DFT results

- Cu$_{3}$Sr$_{2}$O$_{5}$ (Cmmm), copper 2p core state, reference: copper, in space group 225: DFT-r2SCAN (remark: Divalent Cu's line probably comes out about 2 eV too low, so even the shift's sign may be wrong) core-level shift in the initial-state approximation 0.07 eV
- weberite-type TaLa$_{3}$O$_{7}$, lanthanum 3d core state, reference: fcc lanthanum, in space group 225: DFT-r2SCAN core-level shift in the initial-state approximation -3.66 eV